| crystal | case | method | remark | effective Hubbard U in charge state -2 [eV] |
|---|---|---|---|---|
| amorphous Al<sub>25</sub>Hf<sub>12.5</sub>O<sub>62.5</sub> | Co atom occupying a Hf site, arithmetic mean over sites | HSE06 | this method failed its lab check; a learned potential made the glass | 3.24 |